First-principles data

HfNb2Cr8Al in R3m / r²SCAN / 5d orbital population per Hf atom (occupied states) 3.2 / occupied Hf 5d band centre relative to EF -1.93 eV / 4d orbital population per Nb atom (occupied states) 4.2 / occupied Nb 4d band centre relative to EF -2.22 eV / 3d orbital population per Cr atom (occupied states) 5.2 / occupied Cr 3d band centre relative to EF -1.88 eV
Ga₂La₈Mg in Immm / r²SCAN / 4p orbital population per Ga atom (occupied states) 2.0 / occupied Ga 4p band centre relative to EF -1.42 eV
Br₆KPbSc in P3̄1c / r2SCAN+rVV10 / 3p orbital population per K atom (occupied states) 6.0 / band center ε_3p − E_VBM of occupied K states -12.09 eV / 6s orbital population per Pb atom (occupied states) 2.0 / band center ε_6s − E_VBM of occupied Pb states -6.12 eV / 6p orbital population per Pb atom (occupied states) 1.3 / 3d orbital population per Sc atom (occupied states) 1.5
Mg₈Pd₂Sn₃ in Cmmm / r²SCAN / 4d orbital population per Pd atom (occupied states) 9.7 / occupied Pd 4d band centre relative to EF -3.35 eV / 5s orbital population per Sn atom (occupied states) 1.8 / occupied Sn 5s band centre relative to EF -7.28 eV / 5p orbital population per Sn atom (occupied states) 3.7 / occupied Sn 5p band centre relative to EF -2.59 eV
TiSnO4 in I-4m2 / r²SCAN / 2p orbital population per O atom (occupied states) 5.0 / band center ε_2p − E_VBM of occupied O states -2.29 eV
AlCuY₂ in P4/mmm / r²SCAN / 4d orbital population per Y atom (occupied states) 2.2 / occupied Y 4d band centre relative to EF -1.96 eV / 3d orbital population per Cu atom (occupied states) 9.7 / occupied Cu 3d band centre relative to EF -3.15 eV / 3p orbital population per Al atom (occupied states) 2.3 / occupied Al 3p band centre relative to EF -1.92 eV
GaLaO₅Ti in C2/c / r²SCAN / 4p orbital population per Ga atom (occupied states) 0.7 / band center ε_4p − E_VBM of occupied Ga states -3.25 eV / 3d orbital population per Ti atom (occupied states) 1.9 / band center ε_3d − E_VBM of occupied Ti states -2.91 eV / 2p orbital population per O atom (occupied states) 4.9 / band center ε_2p − E_VBM of occupied O states -2.02 eV
NbS₂ in P1 / r2SCAN+rVV10 / 4d orbital population per Nb atom (occupied states) 4.0 / 3p orbital population per S atom (occupied states) 4.4 / occupied S 3p band centre relative to EF -3.50 eV